At the r2SCAN+U level, Ba3Cr2O8 in No. 5 shows an elastic stiffness C11 of 113 GPa, an elastic stiffness C12 of 53.6 GPa, an elastic stiffness C13 of 55.9 GPa, an elastic stiffness C22 of 116 GPa, an elastic stiffness C23 of 55.6 GPa and an elastic stiffness C33 of 158 GPa.
According to r²SCAN, SrFeNiAs2 in No. 119 has an elastic stiffness C11 of 143 GPa, an elastic stiffness C12 of 30.4 GPa, an elastic stiffness C13 of 54.2 GPa, an elastic stiffness C33 of 73.6 GPa, an elastic stiffness C44 of 33.9 GPa and an elastic stiffness C66 of 35.1 GPa.
According to r2SCAN+U, Ag5Fe2F12 in C2/m has an elastic stiffness C44 of 7.3 GPa, an elastic stiffness C55 of 9.1 GPa, an elastic stiffness C66 of 14.7 GPa, an elastic stiffness C15 of 9.9 GPa, an elastic stiffness C25 of 3.6 GPa and an elastic stiffness C35 of -2.9 GPa.
At the r2SCAN+rVV10 level, Sn6TeSe5 in No. 12 shows an elastic stiffness C46 of 26.1 GPa.